{"formula": "ScVCu4Ga2", "sg": "P4/mmm", "xc": "rMS-RPBEl", "remark": "not the ground state", "net magnetic moment [μB/formula unit]": 2.49}
{"formula": "Fe3PtNi8", "sg": "Pmmm, orthorhombic", "xc": "DFT-PBEsol", "remark": "another spin order may be lower", "net moment [μB/formula unit]": 13.71}
{"formula": "Sc2Hf3N6", "sg": "C2/m, monoclinic", "xc": "DFT-r2SCAN", "magnetic moment [μB per formula unit]": 0.00}
{"formula": "TiTa2Te4", "sg": "C2/m, monoclinic", "xc": "DFT-PBEsol", "remark": "other calculations of this phase find no net moment", "total spin moment [μB/formula unit]": 0.94}
{"formula": "LuMn2Sn2", "sg": "I4/mmm, tetragonal", "xc": "DFT (LDA)", "remark": "not the ground state", "total spin moment [μB per formula unit]": 4.43}
{"formula": "LaCo2B2", "sg": "I4/mmm, tetragonal", "xc": "DFT-r2SCAN", "magnetic moment per formula unit [μB]": 0.00}
{"formula": "Bi5Ru2O12", "sg": "C2/m, monoclinic", "xc": "DFT-r2SCAN", "magnetic moment per formula unit [μB]": 0.00}
{"formula": "Ba3GaAs3", "sg": "Pnma, orthorhombic", "xc": "HSEsol", "total spin moment per formula unit [μB]": 0.00}